Simulation summary

With r²SCANh, we obtain for Ca$_{23}$YW$_{7}$AtO$_{48}$ (P$\bar{1}$) a cell volume V (Z = 1) of 1036 Å³.

Calculations on Ta5Cr (P-3m1) with HSE06 yield a cell volume V (Z = 1) of 102.3 Å³.